Calculated properties

PBEsol gives Al1 Ga1 Se3 (No. 161) a cell volume V (hexagonal axes) of 623.7 Å³, a number of formula units Z of 6 and a volume per atom of 20.79 Å³.
HSE06 gives Be1 Cd3 S2 Se2 (No. 160) a unit cell volume (hexagonal axes) of 580.1 Å³ and a number of atoms in the cell of 24.
r2SCAN gives GaTiN2 (P3m1) a conventional cell volume of 43.52 Å³ and a number of atoms in the cell of 4.
HSE06+D3 gives Cl1 H2 I1 Si1 (No. 33) a unit cell volume of 1053 Å³ and a number of atoms in the cell of 40.
r2SCAN predicts that Bi3 Ge1 Mo1 O12 V1 (No. 43) has a unit-cell volume (144 atoms) of 2141 Å³.
MACE-MPA-0 (machine-learned potential) gives Ce1 Co1 Fe1 Ge2 (No. 119) a cell volume of 164.8 Å³ and a number of atoms in the cell of 10.
r2SCAN gives Ca3 Ge2 Pt2 (No. 57) a conventional cell volume of 613.8 Å³ and a number of formula units Z of 4.
PBE+D3(BJ) predicts that Bi2 Hg1 O6 Ti1 (No. 99) has a unit cell volume (10 atoms) of 152.6 Å³.